crystal; space group; functional; result
K₅AlO₄; I222, no. 23; r2SCAN; "unit cell volume 383.2 Å³; number of atoms in the cell 20; volume per atom 19.16 Å³"
Li2FeGaO4; Pc; r2SCAN; "unit cell volume (Z = 2) 173.9 Å³; volume per atom 10.87 Å³"
SrMg₆AlIn; P4mm, no. 99; PBEsol; "unit cell volume 221.8 Å³; number of atoms in the cell 9"
Ba₃In₂Bi₄; C2/m, no. 12; PBEsol; "unit cell volume (18 atoms) 670.2 Å³; volume per atom 37.23 Å³"
BaSrGa2Al2; P4mm; r2SCAN; "unit cell volume 158.9 Å³; number of atoms in the cell 6; volume per atom 26.48 Å³"
SnZnSeTe; R3m, no. 160; LDA; unit cell volume (hexagonal axes, Z = 3) 337.0 Å³
AgNbSe₂; P6₃mc, no. 186; r2SCAN+rVV10; "unit cell volume 163.8 Å³; number of atoms in the cell 8"
B₇N₄P₃; I4̄m2, no. 119; PET-MAD-S 1.6 (machine-learned potential); unit cell volume (Z = 2) 227.3 Å³
ordered BaSe₀.₅Te₀.₅; R3̄m, no. 166; LDA; "unit cell volume (hexagonal axes) 447.1 Å³; number of atoms in the cell 12"
Pb₂CdS₃; Immm, no. 71; PBEsol; "unit cell volume 283.2 Å³; number of atoms in the cell 12"
MoP₂; Cmc2₁, no. 36; LDA; unit cell volume (Z = 4) 171.0 Å³
NaPb₂LaTi₄O₁₂; P4̄2m, no. 111; SevenNet-0 (machine-learned potential); "unit cell volume 243.5 Å³; number of formula units Z 1"
Bi₃SbS₆; P2₁/m, no. 11; r2SCAN+rVV10; "unit cell volume 519.0 Å³; number of formula units Z 2"
Ag₂CdSnS₂Se₂; P1, no. 1; r2SCAN; "unit cell volume 424.7 Å³; number of formula units Z 2"
ErNiSb; P4/nmm, no. 129; r2SCAN; "unit cell volume 122.0 Å³; number of atoms in the cell 6; volume per atom 20.34 Å³"
YAu4Ga; Cmmm; rMS-RPBEl; "unit cell volume 232.5 Å³; number of atoms in the cell 12"